Task: estimate the r2SCAN+rVV10 with HSE06 band edges result for tin(100) [I41/amd] on a zinc telluride (110) [F-43m] substrate (remark: this method failed a lab check: a barrier's change between two metals on one substrate).
Answer: electron barrier 1.33 eV and hole barrier 0.701 eV

Task: estimate the r²SCAN result for Sc4Ir7Si6 (#229).
Answer: volume 15.2 Å³/atom

Q: What does r²SCAN give for Au4Sn3Sb (#139)?
A: The elastic constant (C11) is 164 GPa, the elastic constant (C12) is 48.4 GPa, the elastic constant (C13) is 45.6 GPa, the elastic constant (C33) is 156 GPa, the elastic constant (C44) is 4.3 GPa and the elastic constant (C66) is 4.1 GPa.

Task: estimate the r2SCAN+rVV10 result for I4/mcm Mo5Si3(110) on Fm-3m HfO2(110).
Answer: shortest distance across 2.08 Å and interface dipole 1.44 eV

Q: What does r²SCAN give for Nb4W5 (#139)?
A: The absorption of a small sphere in water (400 to 700 nm) is 12 μm²/μm³ and the absorption of a small sphere in water (700 to 1350 nm) is 4.1 μm²/μm³.

Task: estimate the r²SCAN result for Ta3V3B4 (Amm2).
Answer: states at the Fermi level per eV per atom of its element (Ta 5d) 0.25, states at the Fermi level per eV per atom of its element (V 3d) 0.58 and states at the Fermi level per eV per atom of its element (B 2p) 0.067

Q: What does r2SCAN+rVV10 give for C4H16I4N2O2Pb(010) surface (#14) (terminated by H over HI)?
A: The tensile surface stress averaged over directions is 0.1 N/m.

Task: estimate the HSE06 result for As in place of Si at the interface of ZrSi2(010) on Si(001) (1.69×10¹⁴ per cm²) (remark: an idealized interface; the same calculation in r2SCAN failed its lab check).
Answer: shift of the electron barrier (doped less clean) -0.06 eV

Task: estimate the r2SCAN+SOC result for positive charge carriers (holes) in jadeite (NaAlSi2O6) (remark: The holes are so heavy that they may hop rather than move in bands, which the calculation assumes).
Answer: highest power factor over relaxation time (300 K) 13 ×10¹⁰ W/(m K² s), highest power factor over relaxation time (600 K) 20 ×10¹⁰ W/(m K² s) and highest power factor over relaxation time (900 K) 21 ×10¹⁰ W/(m K² s)

Task: estimate the r2SCAN+U+rVV10 result for pyrochroite Mn(OH)2 (P-3m1).
Answer: quadrupole coupling size (O) 7.35 MHz, highest NQR line (O) 2.21 MHz, field gradient Vzz (H) 4.31 ×10²¹ V/m², field gradient's asymmetry (H) 0.00, quadrupole coupling size (H) 0.298 MHz and highest NQR line (H) 0.223 MHz

Task: estimate the PET-OMAD-S (machine-learned potential) result for TaTi2N3 (#38).
Answer: lowest optical phonon at the zone centre (negative if imaginary) 149.8 cm⁻¹

Task: estimate the r2SCAN+rVV10 result for InBr2Cl (#5).
Answer: elastic constant (C46) -1.1 GPa